DFT results

MACE-MPA-0 (machine-learned potential) run on TaWMo3N5 [P3m1], Nb substitutional on W, 1 out of 4 finished: ΔE_sub = -1.5 eV
r2SCAN meta-GGA run on AgZn4Ga5 [C2/m] finished: N(EF) = 0.32 per eV per atom
r2SCAN meta-GGA run on BeAg2GeTe4 [I-42m] (remark: without LO-TO splitting) finished: highest phonon wavenumber at q = 0 (without LO–TO splitting) = 435 cm^-1
r2SCAN shifted to the HSE06 gap run on Sr2Sn3O8 [C2/m] finished: absorption threshold for vertical transitions at α = 1 μm⁻¹ = 4.56 eV, theoretical absorption edge offset above Eg = 0.45 eV, absorption threshold for vertical transitions at α = 10 μm⁻¹ = 5.31 eV, direct absorption coefficient at 589 nm = 0.00 per μm, theoretical maximum power conversion efficiency of a 0.5 μm thick solar cell from direct absorption = 0.0 %
r2SCAN meta-GGA run on Y2NiGa3 [Cm] finished: elastic constant C46 = 6.6 GPa
r2SCAN meta-GGA run on MnCuZn2 [Fm-3m] finished: volume-normalised absorption cross-section of a small spherical particle in water over 400–700 nm = 26 μm²/μm³, volume-normalised absorption cross-section of a small spherical particle in water over 700–1350 nm = 4.8 μm²/μm³
r2SCAN+rVV10 shifted to the HSE06 gap run on Rb2MoS4 [Pnma] finished: theoretical absorption edge offset above Eg = 0.15 eV, absorption threshold for vertical transitions at α = 10 μm⁻¹ = 2.69 eV, direct absorption coefficient at 589 nm = 0.00 per μm, theoretical maximum power conversion efficiency of a 0.5 μm thick solar cell from direct absorption = 13.2 %
r2SCAN+U run on NiAsO2 [R-3m] finished: bulk modulus B = 147 GPa
r2SCAN meta-GGA run on BaIn2Sn [P21/m] finished: volume-normalised absorption cross-section of a small spherical particle in water over 400–700 nm = 14 μm²/μm³, volume-normalised absorption cross-section of a small spherical particle in water over 700–1350 nm = 5.2 μm²/μm³
HSE06 hybrid DFT run on Ga2Al5Te10 [R3] finished: theoretical E_gap = 1.8 eV
PBEsol against the same mixture relaxed again run on Hf2MnIn [P4/mmm], compare: mixture finished: E(compound) − E(competing-phase mixture) in PBEsol = 25 meV/atom
r2SCAN meta-GGA run on Hf2ON2 [C2/c] finished: distance to the convex hull = 76 meV/atom, cohesion energy = 7.42 eV per atom, crystal density = 10.64 g/cm³, spin-orbit-corrected formation energy per atom = -2.391 eV per atom
r2SCAN meta-GGA run on Ru2SeS3 [P21] (remark: without LO-TO splitting) finished: highest phonon wavenumber at q = 0 (without LO–TO splitting) = 403 cm^-1
r2SCAN meta-GGA run on ScGa2 [Imma] finished: net magnetic moment μ = 0.0 Bohr magnetons per atom
r2SCAN+U run on VAs2O7 [P21] finished: net magnetic moment μ = 0.0 Bohr magnetons per atom
r2SCAN meta-GGA run on BaCa2Mg9(10-11) surface [R-3m], Ca termination above Mg finished: work function φ = 2.9 eV
r2SCAN+rVV10 shifted to the HSE06 gap run on C30H30N6O4 [P-1] finished: absorption threshold for vertical transitions at α = 10 μm⁻¹ = 0.57 eV, theoretical maximum power conversion efficiency of a 0.5 μm thick solar cell from direct absorption = 6.3 %
r2SCAN+rVV10 run on BiCl3 [Pnma] finished: average Bi Bader charge = 1.76 e, average Cl Bader charge = -0.59 e
r2SCAN+rVV10 run on BaSrAuP [F-43m] finished: distance to the convex hull = 67 meV/atom, cohesion energy = 3.91 eV per atom, crystal density = 6.70 g/cm³, spin-orbit-corrected formation energy per atom = -1.009 eV per atom
r2SCAN+D4 run on Cu2SiO4 [I-42d], +0.8% (001) biaxial strain finished: theoretical E_gap = 0.0 eV
r2SCAN meta-GGA run on Zn3O2 [P42/mcm] finished: volume = 20 Å³/atom
r2SCAN meta-GGA run on MoN2 [P-6m2], under an applied pressure of 16 GPa finished: dilatation ΔV/V = -4.241 %
HSE06 hybrid DFT run on 15R-SiC, Al substitutional on C, Wyckoff site 3a, x = 0, y = 0, z = 0.05 finished: Ec − ε(3+/2+) = 2.37 eV, ε(2+/1+) − Ev = 0.80 eV, Ec − ε(2+/1+) = 2.06 eV
r2SCAN+rVV10 with HSE06 band edges run on HfPdSn(110)/YPO4(100) finished: barrier height for holes going from HfPdSn to YPO4 = 4.62 eV, barrier height for electrons going from YPO4 to HfPdSn = -2.67 eV
r2SCAN meta-GGA run on NiCo16FeS16 [P4/mmm] finished: 3p orbital population per S atom (occupied states) = 4.4, centroid of the occupied S 3p PDOS (EF = 0) = -5.61 eV
r2SCAN meta-GGA run on Sr3Au3Sn2 [Cmcm] finished: ρ × λ (worst axis) = 42.8 ×10⁻¹⁶ Ω m²
r2SCAN meta-GGA run on LaMgAuGa [F-43m] finished: N(EF) including spin-orbit coupling = 0.39 per eV per atom
r2SCAN meta-GGA run on scheelite GdTaO4 finished: theoretical Eg^dir = 5.08 eV, theoretical band gap with SOC = 4.82 eV
PET-OMAD-S+D3(BJ) (machine-learned potential) run on ordered MgS0.5Se0.5 [R-3m], +0.5% (0001) biaxial strain (remark: without LO-TO splitting) finished: highest phonon wavenumber at q = 0 (without LO–TO splitting) = 347 cm^-1
r2SCAN meta-GGA run on La6Al2SiS14 [P3] (remark: signs depend on the cell's orientation) finished: r33^el = 0.15 pm/V, r11^el = -0.24 pm/V, r22^el = -0.12 pm/V, r13^el = -0.13 pm/V, r41^el = 0.00 pm/V, r51^el = -0.14 pm/V
r2SCAN+rVV10 run on ordered YTe0.5Se0.5 [R3m] finished: formation enthalpy = -1.8 eV per atom
r2SCAN meta-GGA run on La2Ir4SnAs3 [P-4m2] finished: 4p orbital population per As atom (occupied states) = 3.4, centroid of the occupied As 4p PDOS (EF = 0) = -4.88 eV